Simulation summary

rhombohedral ScRhF6 [R-3, #148], holes in the valence band / HSE06 + SOC (remark: The holes are so heavy that they may hop rather than move in bands, which the calculation assumes) / S (600 K, doping 1e+18 cm⁻³): 875 μV K⁻¹ / S (600 K, doping 1e+19 cm⁻³): 677 μV K⁻¹ / S (600 K, doping 1e+20 cm⁻³): 478 μV K⁻¹ / S (600 K, doping 1e+21 cm⁻³): 279 μV K⁻¹
hexagonal Pr(OH)3, CB electrons / HSE / S (600 K, doping 1e+18 cm⁻³): -513 μV K⁻¹ / S (600 K, doping 1e+19 cm⁻³): -317 μV K⁻¹ / S (600 K, doping 1e+20 cm⁻³): -139 μV K⁻¹ / S (600 K, doping 1e+21 cm⁻³): -36 μV K⁻¹
hexagonal Sr5(PO4)3F [P6_3/m, #176], holes in the valence band / HSE06 + SOC (remark: The holes are so heavy that they may hop rather than move in bands, which the calculation assumes) / S (600 K, doping 1e+18 cm⁻³): 814 μV K⁻¹ / S (600 K, doping 1e+19 cm⁻³): 616 μV K⁻¹ / S (600 K, doping 1e+20 cm⁻³): 417 μV K⁻¹ / S (600 K, doping 1e+21 cm⁻³): 220 μV K⁻¹
BaAg2SnSe4 [I222], electrons / HSE06 + SOC / S (600 K, doping 1e+18 cm⁻³): -426 μV K⁻¹ / S (600 K, doping 1e+19 cm⁻³): -236 μV K⁻¹ / S (600 K, doping 1e+20 cm⁻³): -103 μV K⁻¹ / S (600 K, doping 1e+21 cm⁻³): -68 μV K⁻¹